Simulation summary

r²SCAN+U predicts that MgFe<sub>4</sub>P<sub>4</sub>O<sub>16</sub> [P1] has a highest spin moment in any atom-centred sphere of 3.85 μB.
r²SCAN with spin–orbit coupling predicts that hole carriers in Ag<sub>2</sub>Ba<sub>2</sub>AsP [P-6m2] (remark: The undoped crystal's own electrons and holes change the coefficient by 10 μV/K or more up to 10¹⁸ per cm³ at 600 K and up to 10¹⁹ at 900 K, and the second set's often at heavier doping and lower temperature too. Those values hang on the gap, and on giving electrons and holes the same relaxation time. r2SCAN usually makes a gap too narrow. HSE06 gives these bands a gap of 0.74 eV) has a thermoelectric power (TEP) at 600 K with doping of 1e+18 per cubic centimetre of 346 μV K⁻¹, a thermoelectric power (TEP) at 600 K with doping of 1e+19 per cubic centimetre of 282 μV K⁻¹ and a thermoelectric power (TEP) at 600 K with doping of 1e+20 per cubic centimetre of 121 μV K⁻¹.
r²SCAN+rVV10 with HSE06 band edges predicts that C2/m NbAs<sub>2</sub>(001) deposited on R3m BaTiO<sub>3</sub>(11-20) (remark: this method failed a lab check: a barrier's change between two metals on one substrate) has an n-type Schottky barrier of 0.21 eV and a p-type Schottky barrier of 3.45 eV.
r²SCAN+rVV10 predicts that 3R-WSe2 [R3m] (at 300 K) has a frequency ω at which the normalized cumulative κ<sub>L</sub> reaches 50% of 70 1/cm and a frequency ω at which the normalized cumulative κ<sub>L</sub> reaches 90% of 110 1/cm.
r2SCAN predicts that Ru<sub>5</sub>W<sub>2</sub>SiB<sub>2</sub> [P4/mbm] has an ω<sub>p</sub> of 3.37 eV, an rms Fermi velocity ⟨v_F²⟩^(1/2) of 3.83 ×10⁵ m/s, a figure of merit ρ<sub>0λ</sub> of 18.1 ×10⁻¹⁶ Ω m², an ω<sub>p</sub>,min of 2.13 eV, a maximum Drude plasma frequency of 5.00 eV and a product of resistivity and electron mean free path along the most favourable axis of 8.74 ×10⁻¹⁶ Ω m².
r²SCAN+U+rVV10 gives NaBaCrCl6 [P312] a highest spin moment in any atom-centred sphere of 2.75 μB.
r2SCAN gives BaMgZnSi2 [I-4m2] an avg. Im ε<sub>inter</sub> for λ from 800 to 2500 nm of 12.
r²SCAN with spin–orbit coupling gives holes in Nb2NiSe2S4 [C2/m] (remark: The undoped crystal's own electrons and holes change the coefficient by 10 μV/K or more up to 10²¹ per cm³ at 300 K, up to 10²¹ at 600 K and up to 10²¹ at 900 K, and the second set's often at heavier doping and lower temperature too. Those values, of which some even have their sign reversed, hang on the overlap, and on giving electrons and holes the same relaxation time. r2SCAN can close a real gap. HSE06 gives these bands no gap) a thermoelectric power (TEP) at 300 K with doping of 1e+18 per cubic centimetre of -5 μV K⁻¹, a thermoelectric power (TEP) at 300 K with doping of 1e+19 per cubic centimetre of -5 μV K⁻¹, a thermoelectric power (TEP) at 300 K with doping of 1e+20 per cubic centimetre of -6 μV K⁻¹ and a thermoelectric power (TEP) at 300 K with doping of 1e+21 per cubic centimetre of -23 μV K⁻¹.
MACE-MPA-0 (machine-learned potential) predicts that TiNb3 [Fm-3m] (remark: without LO-TO splitting) has a maximum zone-center phonon frequency (no LO-TO splitting) of 210 1/cm.
r2SCAN predicts that BiIn<sub>2</sub>Au<sub>4</sub> [C2/c] has a N(E<sub>F</sub>) including spin-orbit coupling of 0.37 per eV per atom.
r2SCAN predicts that ScZnAlSn [Pmmm] has an electric field gradient V<sub>zz</sub> at Sc of -0.86 ×10²¹ V/m², an EFG asymmetry parameter η at the Sc site of 0.00, a Sc NQCC (absolute value) of 4.58 MHz, a frequency of the uppermost Sc NQR line of 0.982 MHz, an electric field gradient V<sub>zz</sub> at Zn of 2.94 ×10²¹ V/m² and an EFG asymmetry parameter η at the Zn site of 0.98.
r2SCAN gives NbMgLaBaO<sub>6</sub> [F-43m] (remark: signs depend on the cell's orientation) a second-harmonic generation coefficient d14 of 5.94 pm/V.
r2SCAN gives RhNiCo<sub>2</sub> [I-4m2] a ΔH<sub>f</sub> of -0.01 eV per atom.
r2SCAN predicts that ordered Mg<sub>0.5</sub>Hg<sub>0.5</sub>O [C2/c] has a hull distance of 48 meV atom⁻¹, an atomization energy per atom of 3.61 eV per atom, a ρ<sub>calc</sub> of 8.19 g/cm^3 and an E<sub>form</sub> (SOC) of -1.654 eV per atom.
r²SCAN+rVV10 predicts that YTl<sub>3</sub>Sb<sub>2</sub>S<sub>6</sub> [C2/m] has a V/N of 25.6 Å^3/atom.
r2SCAN gives CdCu<sub>2</sub>Zr [Fm-3m] a r2SCAN-calculated λ × mean-squared phonon energy of 60 meV² and an α²F-weighted log-average phonon energy from r2SCAN of 13.0 meV.